Calculated properties

Ni2AuIn [I-4m2] was studied in r2SCAN, where its volume of the conventional unit cell (Z = 2) equals 115.6 Å³ and its volume per atom equals 14.45 Å³.